Task: estimate the r2SCAN meta-GGA result for monoclinic Ga2Cu2TeSe3 [C2, No. 5] (temp. 300 K).
Answer: 50% thermal conductivity accumulation frequency 31 cm-1 and 90% thermal conductivity accumulation frequency 73 cm-1

Task: estimate the r2SCAN meta-GGA result for orthorhombic CuYSrSe2S [Cmcm, No. 63] (temp. 300 K).
Answer: 50% thermal conductivity accumulation frequency 46 cm-1 and 90% thermal conductivity accumulation frequency 135 cm-1

Task: estimate the r2SCAN+rVV10 result for InSbS [C2/m] (at 300 K).
Answer: 50% thermal conductivity accumulation frequency 35 cm-1 and 90% thermal conductivity accumulation frequency 78 cm-1

Task: estimate the r2SCAN meta-GGA result for orthorhombic ZnGd2BaO5 [Pnma, No. 62] (temp. 300 K).
Answer: 50% thermal conductivity accumulation frequency 48 cm-1 and 90% thermal conductivity accumulation frequency 162 cm-1

Q: What does r2SCAN+U give for rhombohedral cobalt(II) oxide [R-3m, No. 166] (temp. 600 K)?
A: The 50% thermal conductivity accumulation frequency is 120 cm-1 and the 90% thermal conductivity accumulation frequency is 285 cm-1.

Task: estimate the r2SCAN meta-GGA result for tetragonal CaSrF4 [I41/amd, No. 141] (temp. 300 K).
Answer: 50% thermal conductivity accumulation frequency 72 cm-1 and 90% thermal conductivity accumulation frequency 228 cm-1

Task: estimate the r2SCAN meta-GGA result for rhombohedral Sr3InB3O9 [R-3, No. 148] (temp. 300 K).
Answer: 50% thermal conductivity accumulation frequency 52 cm-1 and 90% thermal conductivity accumulation frequency 139 cm-1

Q: What does r2SCAN meta-GGA give for Cr5B3 [I4/mcm] (at 300 K)?
A: The 50% thermal conductivity accumulation frequency is 150 cm-1 and the 90% thermal conductivity accumulation frequency is 210 cm-1.